Ca<sub>2</sub>Cu<sub>2</sub>PAs (P-6m2); MACE-MPA-0 (machine-learned potential); unit cell volume: 117.0 Å³; number of atoms in the cell: 6
AgRuO(PO<sub>4</sub>) (Pnna); r2SCAN+rVV10; unit cell volume (64 atoms): 810.2 Å³
MoN (P6<sub>3</sub>/mmc); DFT (PBE); unit cell volume (8 atoms): 80.56 Å³; volume per atom: 10.07 Å³
Ag<sub>2</sub>MnCl<sub>6</sub> (P-31m); r2SCAN+U; unit cell volume (9 atoms): 199.5 Å³
Sc2CF2 (R-3m); SevenNet-l3i5+D3(BJ) (machine-learned potential); unit cell volume (hexagonal axes, 15 atoms): 191.2 Å³; volume per atom: 12.75 Å³
Cd<sub>2</sub>SSe (C2/m); PW91; unit cell volume: 352.3 Å³; number of atoms in the cell: 16
GaSc<sub>3</sub>N<sub>4</sub> (P-43m); revTPSS; unit cell volume: 111.2 Å³; number of formula units Z: 1
Cd<sub>2</sub>SeTe (P-4m2); MACE-MPA-0 (machine-learned potential); unit cell volume: 133.4 Å³; number of formula units Z: 1
Ac<sub>2</sub>Pt<sub>2</sub>In (P4/mbm); r2SCAN meta-GGA; unit cell volume: 270.1 Å³; number of atoms in the cell: 10
Mg<sub>4</sub>Se<sub>3</sub> (P-43m); r2SCANh; unit cell volume (7 atoms): 186.1 Å³
ZnHg<sub>3</sub>Se<sub>4</sub> (Cm); DFT (PBEsol); unit cell volume: 433.4 Å³; number of atoms in the cell: 16; volume per atom: 27.09 Å³
ScNi4Au (F-43m); r2SCAN meta-GGA; unit cell volume (24 atoms): 309.6 Å³